{"compound": "Lu2CdSe4", "space_group": "Fd-3m, no. 227", "system": "+1.5% biaxial strain in the (110) plane", "method": "DFT (PBEsol)", "hole eff. mass (directional harmonic avg.) [m_e]": 0.269, "E(ε) − E(0) [meV per atom]": 3.309, "mean in-plane stress (negative in compression) [GPa]": 1.386}
{"compound": "Ga2PN", "space_group": "P-4m2, no. 115", "method": "MACE-MPA-0 (machine-learned potential)", "atomic volume [Å³/atom]": 16.1}
{"compound": "Ga4GeAs3", "space_group": "P-43m, no. 215", "method": "DFT (r2SCAN)", "magnetic moment [Bohr magnetons per atom]": 0.00}
{"compound": "Ca3MgNb2O9", "space_group": "P3c1, no. 158", "method": "hybrid DFT (HSE06)", "calculated VBM–CBM gap [eV]": 4.89}
{"compound": "B2 ScAl", "space_group": "Pm-3m, no. 221", "method": "DFT (r2SCAN)", "calculated density [g/cm³]": 3.12, "cohesive energy Ec [eV/atom]": 4.28, "density of states at the Fermi level [per eV per atom]": 0.36}
{"compound": "NiB", "space_group": "Cmcm, no. 63", "method": "DFT (PBE)", "D(E) averaged from about 0.2 eV below to about 0.2 eV above EF [states/eV per atom]": 0.285, "Fermi velocity averaged over the Fermi surface [10⁵ m/s]": 4.779}
{"compound": "YMn3O5", "space_group": "P21/m, no. 11", "method": "DFT (r2SCAN)", "largest local moment [Bohr magnetons]": 3.96, "Js [T]": 0.00, "energy advantage of parallel spin alignment over the best alternative arrangement [meV per magnetic atom]": -58.6}
{"compound": "AcPdGe(10-12)", "space_group": "P-6m2, no. 187", "method": "DFT (r2SCAN)", "surface energy σ [J/m²]": 1.07}